Computed values

According to DFT-r2SCAN, CaAgAu2Zn2 (space group #164) has a states at the Fermi level of 0.33 per eV per atom. At the DFT-r2SCAN level, La2InSn8 (space group P4/mmm) shows a states at the Fermi level of 0.52 per eV per atom. At the DFT-r2SCAN level, La5Ge2C2 (space group #55) shows a states at the Fermi level of 0.18 per eV per atom. At the r2SCAN+rVV10 level, La3IrBiO (space group P21/m) shows a states at the Fermi level of 0.61 per eV per atom. According to DFT-r2SCAN, Y5PdAl4 (space group #123) has a states at the Fermi level of 0.34 per eV per atom. At the DFT-r2SCAN level, ZrTiZn2 (space group #123) shows a states at the Fermi level of 0.18 per eV per atom. At the DFT-r2SCAN level, HoRe2 (space group #194) shows a states at the Fermi level of 0.71 per eV per atom. According to DFT-r2SCAN, LaMn2GeC (space group #63) has a states at the Fermi level of 0.47 per eV per atom. According to DFT-r2SCAN, TiNbAlC (space group #186) has a states at the Fermi level of 0.32 per eV per atom. According to DFT-r2SCAN, La3PtO7 (space group Cmcm) has a states at the Fermi level of 0.40 per eV per atom. At the DFT-r2SCAN level, ZrAgSi (space group #187) shows a states at the Fermi level of 0.54 per eV per atom. According to DFT-r2SCAN, Y3Sc2Sn3 (space group #193) has a states at the Fermi level of 0.49 per eV per atom. At the DFT-r2SCAN level, CaScNi2As2 (space group P63/mmc) shows a states at the Fermi level of 0.39 per eV per atom. According to DFT-r2SCAN, Ni2FeTe2 (space group #11) has a states at the Fermi level of 0.44 per eV per atom. At the DFT-r2SCAN level, SrCu5P2 (space group #71) shows a states at the Fermi level of 0.29 per eV per atom. At the DFT-r2SCAN level, Er5Pd2In4 (space group Pbam) shows a states at the Fermi level of 0.56 per eV per atom.